HSE predicts that monoclinic Na<sub>3</sub>Pm<sub>2</sub>YSe<sub>6</sub> (C2/m) (remark: 4f levels left out) has a computed smallest direct gap of 3.00 eV.

r²SCAN gives Zr3Tc2Au (P4/mmm) a number of 4d electrons per zirconium atom in filled states of 3.0, a centroid of the occupied Zr 4d PDOS (E<sub>F</sub> = 0) of -2.31 eV, a number of 4d electrons per technetium atom in filled states of 6.3, a centroid of the occupied Tc 4d PDOS (E<sub>F</sub> = 0) of -2.02 eV, a number of 5d electrons per gold atom in filled states of 9.5 and a centroid of the occupied Au 5d PDOS (E<sub>F</sub> = 0) of -5.44 eV.

r²SCAN predicts that orthorhombic NiPt<sub>5</sub>Zn<sub>2</sub> (Pbam) has a ΔH<sub>f</sub> of -0.35 eV/atom.

r²SCAN+U gives monoclinic vanadyl selenite (P2<sub>1</sub>/c) (at 600 K) a median heat-carrier MFP of 5.5 nm, a median heat-carrier speed of 3.2 km s⁻¹ and a median lifetime of the phonons responsible for heat conduction of 2.0 ps.

r²SCAN predicts that tetragonal CaY<sub>2</sub>Ga<sub>9</sub> (P4/mmm) has a small-sphere absorption in water over the 400–700 nm range of 9.3 μm²/μm³ and a small-sphere absorption in water over the 700–1350 nm range of 2.8 μm²/μm³.

PET-OMAD-S (machine-learned potential) predicts that monoclinic Si<sub>2</sub>S<sub>3</sub>O (C2) (+2% biaxial strain in the (010) plane) has an E<sub>strain</sub> of 3.953 meV/atom and an average in-plane stress (tensile positive) of 1.527 GPa.

r²SCAN predicts that a (110) slab of monoclinic Sr<sub>5</sub>Si<sub>2</sub>N<sub>6</sub> (C2/c) (outermost layer N, subsurface Sr) has an outward relaxation of surface N atoms relative to the slab center of -0.33 angstrom.

r²SCAN+rVV10 predicts that rock-salt strontium monosulfide (Fm-3m) (at 600 K) has a median heat-carrier MFP of 27 nm, a median heat-carrier speed of 2.7 km s⁻¹ and a median lifetime of the phonons responsible for heat conduction of 9.9 ps.

HSE predicts that TbRhO3 (Pnma) has an optical permittivity ε<sub>opt</sub> of 6.20, a refr. index of 2.49, a birefringence δ of 0.100, a reflectance in the transparent region below the gap of 0.182 and an electronic polarisability of 8.68 Å³ per formula unit.

r²SCAN+rVV10 predicts that monoclinic Y<sub>2</sub>ScSb<sub>3</sub> (C2/m) has a N(E<sub>F</sub>) of 0.12 per eV per atom.

r²SCAN+rVV10 predicts that monoclinic NaZnAsS<sub>3</sub> (P2<sub>1</sub>/m) has an energy offset between the first and second valence bands of 0.17 eV.

r²SCAN with HSE06 band edges predicts that interstitial Si in orthorhombic Ba<sub>2</sub>Si<sub>5</sub>N<sub>8</sub> (Pmn2<sub>1</sub>) (remark: further charges may be stable) has a transition level (+4/+2) above E<sub>v</sub> of 1.44 eV, a transition level (+4/+2) below E<sub>c</sub> of 2.68 eV, a double donor level (+2/+1) above E<sub>v</sub> of 2.83 eV, a double donor level (+2/+1) below E<sub>c</sub> of 1.29 eV, a donor level (+1/0) above E<sub>v</sub> of 3.02 eV and a donor ionization energy (+1/0) of 1.11 eV.

r²SCAN+U gives tetragonal lanthanum chromate(V) (I4<sub>1</sub>/amd) a bulk modulus divided by modulus of rigidity of 3.30, a longitudinal speed of sound of 5.83 km s⁻¹, a S-wave velocity V<sub>S</sub> of 2.71 km s⁻¹, an average sound velocity of 3.05 km s⁻¹, a θ<sub>D</sub> of 368 K and a minimal lattice thermal conductivity (k<sub>min</sub>) of 1.0 W m⁻¹ K⁻¹.

r²SCAN predicts that fcc elemental cerium has a phonon energy at 50% accumulation of the 77 K electrical resistivity of 9.7 meV.

r²SCAN predicts that Sr6Ag3Ge5 (Cm) has a strontium 4d density of states at the Fermi energy per eV per strontium atom of 0.37, a silver 4d density of states at the Fermi energy per eV per silver atom of 0.056, a germanium 4s density of states at the Fermi energy per eV per germanium atom of 0.016 and a germanium 4p density of states at the Fermi energy per eV per germanium atom of 0.43.

r²SCAN gives rhombohedral BaSrRhSn (R3m) (remark: doubtful) a unit cell dimension c of 26.04 angstrom.